Q: What does GGA-PBEsol give for Ti2Ta (Fd-3m, no. 227)?
A: The unit cell volume (Z = 8) is 403.3 Å³ and the volume per atom is 16.80 Å³.

Task: estimate the MACE-MPA-0 (machine-learned potential) result for RuMoN2 (P4/mmm).
Answer: unit cell volume (Z = 1) 40.11 Å³

Task: estimate the r²SCAN result for TaTiB2 (Amm2, no. 38).
Answer: cell volume (8 atoms) 86.96 Å³ and volume per atom 10.87 Å³

Q: What does r²SCAN give for Y3RhPt2Zn2In (Amm2)?
A: The unit cell volume (Z = 2) is 361.1 Å³.

Q: What does GGA-PBEsol give for CaCN2 (calcium cyanamide) (R-3m, no. 166)?
A: The cell volume V (hexagonal axes) is 171.7 Å³ and the number of formula units Z is 3.

Q: What does HSE06 give for BaSiSe3 (C2/m)?
A: The volume of the unit cell (20 atoms) is 588.7 Å³ and the volume per atom is 29.44 Å³.

Q: What does r²SCAN+rVV10 give for AgY2RbSe4 (Cmcm, no. 63)?
A: The conventional cell volume is 868.2 Å³ and the number of formula units Z is 4.

Q: What does r²SCAN give for hexagonal terbium hydroxide (P63/m, no. 176)?
A: The volume of the conventional unit cell is 121.4 Å³, the number of formula units Z is 2 and the volume per atom is 8.670 Å³.

Q: What does r²SCAN give for double perovskite OsInSr2O6?
A: The cell volume V is 262.8 Å³, the number of formula units Z is 2 and the volume per atom is 13.14 Å³.

Task: estimate the PET-OMat-S (machine-learned potential) result for marcasite-type FeSe2 (Pnnm).
Answer: cell volume (6 atoms) 99.52 Å³

Q: What does GGA-PBE give for TiZrO4 (Pc)?
A: The unit-cell volume is 134.5 Å³ and the number of atoms in the cell is 12.

Q: What does r²SCAN give for Ga6PdCe (P4/mmm, no. 123)?
A: The volume of the unit cell (8 atoms) is 149.8 Å³ and the volume per atom is 18.72 Å³.

Task: estimate the GGA-PBEsol result for scheelite-type lutetium orthovanadate.
Answer: unit cell volume (Z = 4) 269.2 Å³

Task: estimate the GGA-PBEsol result for PdAgCo2 (P2/m, no. 10).
Answer: cell volume V (Z = 1) 52.76 Å³

Q: What does WC give for LiYSeTe (P3m1)?
A: The unit-cell volume is 110.4 Å³, the number of atoms in the cell is 4 and the volume per atom is 27.59 Å³.

Task: estimate the GGA-PBE result for alpha-cristobalite-like carbon dioxide (P41212, no. 92).
Answer: unit-cell volume (Z = 4) 93.58 Å³